Simulation summary

crystal & symmetry & method & remark & result \\
\hline
Mn3Ag2Cu5 & P4/mmm & rSCAN & another spin order may be lower & magnetic moment 11.67 μB per formula unit \\
Pd5Ni7 & Cmmm & OFR2 & another spin order may be lower & magnetic moment 6.62 μB/formula unit \\
Mo2Fe3Al & P4/mmm & OFR2 & another spin order may be lower & magnetic moment 2.42 μB/formula unit \\
TiMo2 & P-3m1 & r2SCAN+rVV10 & - & total spin moment per formula unit 0.00 μB \\
Pb7MgTi8O24 & Pm-3m & DFT-HSE06 & - & total spin moment 0.00 μB/formula unit \\
HfMoP & P-62m & r2SCAN+rVV10 & - & total magnetic moment 0.00 μB/formula unit \\
ThAu2 & P6/mmm & r2SCAN+rVV10 & - & total spin moment 0.00 μB/formula unit \\
TaCrN2 & P3m1 & DFT-r2SCAN & another spin order may be lower & net moment per formula unit 1.40 μB \\
BaSiF6 & R-3m & DFT-r2SCAN & - & magnetic moment 0.00 μB per formula unit \\
Ni3Ag & Pmm2 & PBEsol+SOC & another spin order may be lower & net moment per formula unit 1.60 μB \\
SrPrInO4 & P2_12_12_1 & DFT-HSE06 & 4f moments left out & total magnetic moment 0.00 μB per formula unit \\
ScNbFe4 & F-43m & DFT-r2SCAN & - & net magnetic moment 7.16 μB/formula unit \\